Simulation summary

P6/mmm YB2(10-10) on P-3m1 AgScSe2(10-10) / r2SCAN+rVV10 with HSE06 band edges (remark: this method failed a lab check: a barrier's change between two metals on one substrate) / n-SBH 1.12 eV / p-SBH 0.23 eV
C2/m TaSb2(20-1) on Pnma YAlO3(001) / r2SCAN+rVV10 with HSE06 band edges (remark: this method failed a lab check: a barrier's change between two metals on one substrate) / n-SBH 3.75 eV / p-SBH 3.61 eV
Pt(100) [Fm3̄m]/ZrSiO₄(110) [I4₁/amd] Schottky contact / r2SCAN+rVV10 with HSE06 band edges (remark: this method failed a lab check: a barrier's change between two metals on one substrate) / n-SBH 2.33 eV / p-SBH 4.16 eV
Ni₃Sn₄(201̄) [C2/m]/MgTe₂O₅(010) [Pbcn] Schottky contact / r2SCAN+rVV10 with HSE06 band edges (remark: this method failed a lab check: a barrier's change between two metals on one substrate) / n-SBH 0.811 eV / p-SBH 2.46 eV
FeAl₃Si₂(001) [Pbcn]/SiB₃(100) [Imma] Schottky contact / r2SCAN+rVV10 with HSE06 band edges (remark: this method failed a lab check: a barrier's change between two metals on one substrate) / n-SBH 1.08 eV / p-SBH 1.11 eV
InAlAs₂(110) with a Ru overlayer / r2SCAN with HSE06 band edges (remark: this method failed a lab check: a barrier's change between two contacts on one III–V crystal; this method failed a lab check: a barrier's change between two nitrides or other such compounds on Si or Ge) / n-SBH 0.202 eV / p-SBH 1.16 eV
Fm-3m Cu(100) on I41/a CaWO4(101), fit 3 / r2SCAN+rVV10 with HSE06 band edges (remark: this method failed a lab check: a barrier's change between two metals on one substrate) / n-SBH 1.71 eV / p-SBH 3.87 eV
1L-ZrS₃ contacted by TaSe₂ / r2SCAN+rVV10 with HSE06 band edges (remark: this method failed a lab check: a barrier's change between two contacts, against spectra) / n-SBH 0.920 eV / p-SBH 1.10 eV
Ta₂O₅(100) with a Co(0001) overlayer / r2SCAN+rVV10 with HSE06 band edges / n-SBH 1.00 eV
La₂BiO₂(103) [I4/mmm]/Si(110) [Fd3̄m] Schottky contact, lattice match 4 / r2SCAN+rVV10 with HSE06 band edges (remark: this method failed a lab check: a barrier's change between two metals on one substrate) / n-SBH 0.590 eV / p-SBH 0.526 eV
Co₂MnSn(100) [Fm3̄m]/SrS(100) [Fm3̄m] Schottky contact / r2SCAN+rVV10 with HSE06 band edges (remark: this method failed a lab check: a barrier's change between two metals on one substrate) / n-SBH 0.571 eV / p-SBH 2.85 eV
Sm(0001) [P6₃/mmc]/CdAs₂(100) [I4₁22] Schottky contact / r2SCAN+rVV10 with HSE06 band edges (remark: this method failed a lab check: a barrier's change between two metals on one substrate; 4f levels left out) / n-SBH -0.14 eV / p-SBH 1.05 eV
Fd-3m LiGa(100) on P63mc AlN(10-10) / r2SCAN+rVV10 with HSE06 band edges (remark: this method failed a lab check: a barrier's change between two metals on one substrate) / n-SBH 2.72 eV / p-SBH 2.92 eV
AlGaN₂(101̄0) with a V₂Ga₅ overlayer / r2SCAN with HSE06 band edges (remark: this method failed its lab check) / n-SBH 1.96 eV / p-SBH 2.23 eV
amorphous Hf₀.₇Ga₀.₃O₁.₈₅ on top of 4H-SiC / r2SCAN with hybrid band edges (remark: a learned potential made the glass; this method failed a lab check: barrier for electrons) / electron injection barrier 0.726 eV
amorphous Si₀.₆Al₀.₄O₀.₇₂N₀.₇₂ on top of GaN / r2SCAN with hybrid band edges (remark: a learned potential made the glass; this method failed a lab check: barrier for electrons) / electron injection barrier 2.841 eV